| Formula | Method | Remark | Work of separation (WoS) [J/m^2] |
|---|---|---|---|
| fcc Au(111) deposited on cubic SrN2O6(111) | r2SCAN+rVV10 | this method failed a lab check: work of separation | 0.290 |